Formula, Symmetry, Functional, Result
LaPt2Si2, P21/c, r²SCAN, average net Bader charge per La atom 1.64 e; average net Bader charge per Pt atom -1.55 e; average net Bader charge per Si atom 0.73 e
BiMoO₄, Cmcm, r²SCAN, elastic shear modulus 66 GPa; E-modulus 171 GPa
Fr₂Rh₃S₄, Fmmm, r²SCAN+rVV10, energy separation between the spin-up and spin-down valence band maxima 0.74 eV; opposite-spin conduction band edge above the CBM 1.16 eV
CaNb₂O₆ (calcium metaniobate), P3̄1m, r²SCAN, n-type DOS effective mass 10 mₑ; N_c at 300 K 8.1e+20 per cm³; E_CB2 − E_CB1 0.06 eV; valence-band hole effective mass 3.5 mₑ; hole DOS mass m_dh 9.4 mₑ; effective density of states for holes at T = 300 K 7.2e+20 per cm³